Computed values

## interface of InₓGa₁₋ₓN (x = 0.1875) with In₀.₂₅Al₀.₅Ga₀.₂₅N on In₀.₁₈₇₅Ga₀.₈₁₂₅N(0001)
HSE06+SOC results
calculated bandgap of In₀.₁₈₇₅Ga₀.₈₁₂₅N: 2.383 eV
calculated bandgap of In₀.₂₅Al₀.₅Ga₀.₂₅N: 2.948 eV

## GaN/In0.125Al0.375Ga0.5N on GaN(10−10)
HSE06+SOC results
calculated bandgap of GaN: 3.222 eV
calculated bandgap of In₀.₁₂₅Al₀.₃₇₅Ga₀.₅N: 3.269 eV